DFT results

With r²SCAN, we obtain for SnZnF6 (Fm-3m) a number of electrons in occupied 2p states per F atom of 5.7 and a mean energy of the filled fluorine 2p states measured from the valence band edge of -2.09 eV.

With r²SCAN, we obtain for Mn2CeSi2 (I4/mmm) a reflectivity (450 nm) of 48 %, a reflectivity (550 nm) of 49 %, a reflectivity (633 nm) of 49 % and a reflectivity (650 nm) of 48 %.

With r²SCAN, we obtain for Pt5Mg4Sc (P4/mmm) a L* value of 85, a CIE a* of -1, a CIELAB b* (+ yellow, − blue) of 7 and a chroma C* of 7.

With r²SCAN, we obtain for WC-type ZrTe a NN Zr–Te separation of 2.93 Å.

Calculations on MgNiFe2Mo2O8 (C2/m) with r2SCAN+U yield an energy gain of the lowest magnetic state found (collinear or noncollinear) over the trial's own order of 10.4 meV per magnetic atom, a noncollinear stabilization energy with the crystal structure held fixed of 3.4 meV per magnetic atom, an angle between the nearest non-collinear spins of 53 degrees, an energy gain of noncollinear order over the lowest collinear state of 10.4 meV per magnetic atom, a noncoplanar energy gain ΔE vs. the lowest collinear or coplanar spin arrangement of 0.0 meV per magnetic atom and an energy gain of the most stable spin configuration, collinear or otherwise, over ferromagnetic alignment of 224 meV per magnetic atom.

With r²SCAN, we obtain for MnCo2 (C2/m) a number of electrons in occupied 3d states per Mn atom of 5.8, a mean energy of the filled manganese 3d states measured from the Fermi level of -2.22 eV, a number of electrons in occupied 3d states per Co atom of 7.7 and a mean energy of the filled cobalt 3d states measured from the Fermi level of -2.86 eV.

Calculations on Ru2Ba3O9 (R-3c) with r²SCAN yield a plasma frequency of 0.91 eV, a Fermi velocity v_F (rms) of 0.99 ×10⁵ m/s, an electrical resistivity times electron MFP of 63.3 ×10⁻¹⁶ Ω m², a lowest Drude plasma frequency of 0.51 eV, an ω_p,max of 1.41 eV and a figure of merit ρλ along the optimal transport axis of 29.4 ×10⁻¹⁶ Ω m².

Calculations on Ti5MnTe10 (P-1) with r2SCAN+rVV10 yield a shear modulus of elasticity of 26.6 GPa, a Young's modulus (Y) of 64.7 GPa, a Poisson's coefficient ν of 0.21, a ρ of 6.19 g/cm3, a bulk modulus −V(∂P/∂V) of 36.3 GPa and a universal elastic anisotropy (A_U) of 0.51.

With PBEsol, with HSE06's band energies, we obtain for InSbS3 (Pnma) a hole momentum relaxation time of 10 fs, an abs(S) at n_h = 10¹⁸ cm⁻³ (same model) of 590 uV/K, a hole density-of-states effective mass (HSE06 bands) of 3.46 m_0 and a hole weighted mobility μ_w (mobility × DOS mass^(3/2)) of 98 cm² V⁻¹ s⁻¹.

Calculations on α-B6O (0001) covered by hexagonal magnesium (0001) with r2SCAN+rVV10 (remark: this method failed a lab check: work of separation) yield an interfacial work of separation of 2.48 J m⁻².

With r²SCAN, we obtain for Zn4Ni5Nb (P4/mmm) (remark: metallic, and in good metals electrons carry most of the heat) a K/μ of 2.57, a speed of sound (longitudinal) of 5.49 km s⁻¹, a v_t of 2.78 km s⁻¹, an average speed of sound of 3.12 km s⁻¹, a θ_D of 405 K and a minimum lattice thermal conductivity κ_min of 1.2 W m-1 K-1.

Calculations on a neutral Hf interstitial in CaHf3N4 (P63/mmc) (48-atom cell, from the pure elements) with MS-B86bl (remark: doubtful: it includes the strain energy of another functional's geometry) yield a formation energy of 7.95 eV.

Calculations on NpSm3Tl3S8 (R-3m) with r2SCAN+rVV10 shifted to the HSE06 gap yield an ordinary refractive index at 589 nm of 2.65 and a real part of the refractive index for E ∥ c at 589 nm of 2.60.

Calculations on Co3RuY2 (R-3m) (on the lattice of Sc2RuCo3) with WC yield a N(E) within ~0.2 eV of E_F of 1.123 states/eV per atom, a spin polarization near the Fermi level of -23.22 % and a largest local magnetic moment (spin contribution) of 0.515 μ_B.

With r²SCAN, we obtain for half-Heusler CuMgSb a dimensionless electron–phonon coupling (EPC) strength λ of 0.11, a Σλ_ν/λ for the three lowest phonon branches (ν = 1–3) of 57 %, a superconducting transition temperature of 0.00 K, a T_c^aniso of 0.00 K, a phonon-enhanced Sommerfeld coefficient of 0.84 mJ/(K² mol of formula units) and a spin-summed density of states at the Fermi energy of 0.11 per eV per atom.

With r2SCAN+rVV10 shifted to the HSE06 gap, we obtain for KNdTe4 (P4/nbm) (remark: 4f levels left out) a calculated absorption onset energy minus bandgap of 1.10 eV, a threshold energy for direct absorption of 10 per micrometer of 2.05 eV, an absorption coefficient at 589 nm from direct transitions of 15 per μm and an ideal solar cell efficiency for a 0.5 μm thick absorber with direct absorption only of 7.8 %.

With r²SCAN, we obtain for SnRh3CaSi (P-6m2) an average Bader volume per Ca atom of 14.3 Å3, an average Bader volume per Rh atom of 21.0 Å3, an average Bader volume per Sn atom of 17.9 Å3 and an average Bader volume per Si atom of 13.0 Å3.

Calculations on a copper vacancy in SnCdCuAgSe4 (I-4) (in the growth that favours it most) with r2SCAN+rVV10 with HSE06 band edges yield a formation energy E_f of the defect with charge 0 for a Fermi level at the top of the valence band of 0.64 eV and a formation energy E_f of the defect with charge -1 for a Fermi level at the top of the valence band of 0.67 eV.

With r²SCAN, we obtain for NbLi3O4 (Pmn21) a decomposition energy ΔE_d (compound minus competing phases) of 21 meV per atom.

With r2SCAN shifted to the HSE06 gap with spin–orbit coupling, we obtain for PbGaF5 (I4/m) an ordinary refractive index at 589 nm of 1.67 and a real part of the refractive index for E ∥ c at 589 nm of 1.69.

Calculations on RbHf2Br9 (P2/c) (at 300 K) with r2SCAN+rVV10 yield a lattice contribution to the thermal conductivity of 0.27 W m-1 K-1, an isotopically pure lattice thermal conductivity of 0.27 W m-1 K-1, a κ_lat (grain size 100 nm) of 0.25 W m-1 K-1, a lattice component of thermal diffusivity of 0.22 mm²/s, a constant-volume heat capacity of 1.24 MJ/(m³ K) and a heat-capacity-weighted mean anharmonic linewidth relative to frequency (%) of 7.3.

With r²SCAN, we obtain for Nb3LaO9 (C2/m) a hole effective mass at 6° from the normal to the ab plane of 1.9 m_0, a hole effective mass along the b axis of 2.6 m_0 and a hole effective mass at 6 degrees from the crystallographic a direction of 3.0 m_0.

With r2SCAN+rVV10, we obtain for Sr3Mg2CoO6 (C2) a magnetic moment per atom of 0.25 μB/atom.

Calculations on Se on Cd's site in Cd2ZnSe3 (Imm2) with r2SCAN+rVV10 with HSE06 band edges yield an unpaired electron number in the q = +2 state of 0.00, an unpaired electron number in the q = +1 state of 1, an unpaired electron number in the q = 0 state of 0.00 and an unpaired electron number in the q = -2 state of 0.00.

Calculations on AgTeO3 (P21/c) with r2SCAN shifted to the HSE06 gap yield a refractive index in the long-wavelength limit of 2.08, an ion-clamped dielectric constant of 4.35, an index of refraction n for 589 nm light of 2.17, a birefringence in the long-wavelength limit of 0.094, a birefringence at 589 nm of 0.118 and an Abbe value of 17.

Calculations on Au3P (Pmmn) with r²SCAN yield a ħω_p (intraband, unscreened) of 4.24 eV, a lowest of the three principal unscreened plasma energies of 3.31 eV, an energy of the lowest plasmon mode of 11.19 eV, a Q_LSP (−ε′/ε″) at 633 nm of 0.15, an α_s (opaque sample) of 39 % and a daylight transmission at 10 nm thickness of 20 %.

With r2SCAN+rVV10 shifted to the HSE06 gap, we obtain for Tl2U2HfSe6 (C2/m) a calculated absorption onset energy minus bandgap of 0.15 eV, a threshold energy for direct absorption of 10 per micrometer of 0.89 eV and an ideal solar cell efficiency for a 0.5 μm thick absorber with direct absorption only of 19.4 %.

Calculations on CaAu2Ga (R-3m) with r²SCAN yield a formation energy per atom of -0.59 eV per atom.

With r2SCAN and r2SCAN+rVV10, we obtain for HgMgSe2 (R3m) a highest LO frequency of the IR-active modes of 310 cm-1.

With HSE, we obtain for Ir4Cu3 (R3) (at 10 GPa) an average volume per atom of 12.8 Å³ per atom.

Calculations on the (10-11) facet of Pt3Ba (R-3m) (a half layer of Pt termination above Pt and Ba) with r²SCAN yield a directionally averaged tensile surface stress of 1.1 N/m.

With r²SCAN, we obtain for the (150) facet of Zn4NiZr (Cmcm) (no spin) a vacuum work function of 4.12 eV.